crystal & space group & theory & remark & result \\
\hline
monoclinic Pb2Ti3O8 & C2/m & DFT-r2SCAN & - & unit cell volume (26 atoms) 360.4 Å³ \\
monoclinic Li2ScZrSb8O15N & C2 & r²SCAN+rVV10 & - & volume of the conventional unit cell 876.4 Å³; number of formula units Z 2 \\
monoclinic Ba4ZnCuO6 & C2/m & DFT-r2SCAN & - & volume of the unit cell 416.5 Å³; number of formula units Z 2 \\
orthorhombic ordered Cs0.5Li0.5Au & Pmmn & DFT-r2SCAN & - & cell volume (16 atoms) 517.6 Å³ \\
orthorhombic IrCr2AsO8 & Cmmm & DFT-r2SCAN & doubtful & volume of the conventional unit cell (Z = 2) 237.0 Å³ \\
tetragonal Nb3Au2 & I4/mmm & PET-OMAD-S (machine-learned potential) & - & volume of the unit cell 172.4 Å³; number of formula units Z 2 \\
BaPtO3 & Cmcm & DFT-PBEsol & - & cell volume V (20 atoms) 269.1 Å³ \\
monoclinic Sr3Au2Pb4 & C2/m & DFT-HSE06 & - & unit cell volume 553.8 Å³; number of atoms in the cell 18 \\
YMgFe2 & P63/mmc & DFT-r2SCAN & - & unit-cell volume (Z = 2) 154.4 Å³ \\
Al5InSb4As2 & Cm & PET-OMat-S (machine-learned potential) & - & unit-cell volume (24 atoms) 691.1 Å³ \\
beta-PbO & - & r²SCAN+rVV10 & - & unit-cell volume 153.9 Å³; number of formula units Z 4 \\
rock salt SnP & - & r²SCAN+rVV10 & - & cell volume V 169.7 Å³; number of formula units Z 4 \\
cubic perovskite SrMnO3 & - & DFT-r2SCAN & - & cell volume (5 atoms) 54.50 Å³ \\
monoclinic Sr3Be2O5 & P21/c & DFT-HSE06 & - & cell volume V (20 atoms) 280.6 Å³ \\
cubic Ho4RhIn & F-43m & DFT-r2SCAN & - & unit cell volume 2467 Å³; number of atoms in the cell 96; volume per atom 25.70 Å³ \\
hexagonal Ni2AgCuIn2 & P-6m2 & r²SCAN+rVV10 & - & volume of the unit cell (6 atoms) 90.74 Å³ \\
trigonal ZnCoTeO6 & P-31c & r²SCAN+U & - & unit-cell volume 189.0 Å³; number of atoms in the cell 18 \\
cubic Cs2NaBiI6 & Fm-3m & r²SCAN+rVV10 & - & volume of the conventional unit cell (Z = 4) 1818 Å³ \\
triclinic Ba5CaIr4O18 & P1 & DFT-r2SCAN & - & unit-cell volume 405.2 Å³; number of atoms in the cell 28 \\
monoclinic BaGaNbO5 & C2/c & DFT-PBEsol & - & conventional cell volume 458.9 Å³; number of formula units Z 4; volume per atom 14.34 Å³ \\
monoclinic K2SnGeCl6 & Pm & AM05 & - & unit cell volume 300.2 Å³; number of atoms in the cell 10 \\
C40 NbSi2 & - & DFT-PBE & - & cell volume V (9 atoms) 132.6 Å³ \\
monoclinic K2GaBC2 & C2/m & SG4 & - & unit-cell volume (24 atoms) 345.3 Å³ \\
ZrCl4 & P2/c & PET-OMat (a learned potential that was trained on PBE), at its own relaxed structure and not DFT's & - & volume of the conventional unit cell 345.4 Å³; number of formula units Z 2; volume per atom 34.54 Å³ \\
tetragonal KBF4 & I41/a & DFT-PBE & - & cell volume V 350.9 Å³; number of formula units Z 4; volume per atom 14.62 Å³ \\
orthorhombic NbCl5 & Cmcm & r²SCAN+D3(BJ)-ATM & - & unit cell volume 621.9 Å³; number of atoms in the cell 24; volume per atom 25.91 Å³ \\
KNaHgF6 & P312 & DFT-HSE06 & - & unit-cell volume (Z = 1) 165.9 Å³ \\
trigonal MgRu2ZnGa2 & P-3m1 & DFT (LDA) & - & unit cell volume (6 atoms) 82.42 Å³; volume per atom 13.74 Å³ \\
monoclinic Pt3Fe & C2/m & EAM (force field) & - & volume of the unit cell 110.9 Å³; number of formula units Z 2 \\
monoclinic Fe2O3 & Cm & r²SCAN+U & - & cell volume V (Z = 8) 446.0 Å³ \\
Sc3GaO & Cmcm & DFT-PBEsol & - & volume of the unit cell (Z = 4) 324.0 Å³ \\
rhombohedral Tl2O & R-3m & PET-OMat-S+D3(BJ) (machine-learned potential) & - & volume of the conventional unit cell (hexagonal axes) 413.3 Å³; number of atoms in the cell 18 \\